DFT-r2SCAN run on orthorhombic Ca-Ag-Ga compound Ca4AgGa3 (space group #25) finished: 4d orbital population per Ag atom (occupied states) = 9.8, centroid of the occupied Ag 4d PDOS (EF = 0) = -5.20 eV, 4s orbital population per Ga atom (occupied states) = 1.5, centroid of the occupied Ga 4s PDOS (EF = 0) = -5.96 eV, 4p orbital population per Ga atom (occupied states) = 2.9, centroid of the occupied Ga 4p PDOS (EF = 0) = -1.61 eV
DFT-r2SCAN run on hexagonal Lu-Mn-Sn compound LuMn6Sn6 (space group #191) finished: 5s orbital population per Sn atom (occupied states) = 1.5, centroid of the occupied Sn 5s PDOS (EF = 0) = -7.72 eV, 5p orbital population per Sn atom (occupied states) = 3.0, centroid of the occupied Sn 5p PDOS (EF = 0) = -3.31 eV
r2SCAN+rVV10 run on tetragonal ZnIn2Po4 (space group #82) finished: 6p orbital population per Po atom (occupied states) = 4.4, polonium 6p band centre (filled states only, valence band top at zero) = -2.32 eV
r2SCAN+rVV10 run on C5H9BrI5N5O (space group P-1) finished: 2p orbital population per C atom (occupied states) = 2.1, carbon 2p band centre (filled states only, valence band top at zero) = -6.93 eV, 1s orbital population per H atom (occupied states) = 0.4, hydrogen 1s band centre (filled states only, valence band top at zero) = -8.21 eV, 2p orbital population per O atom (occupied states) = 5.0, oxygen 2p band centre (filled states only, valence band top at zero) = -5.29 eV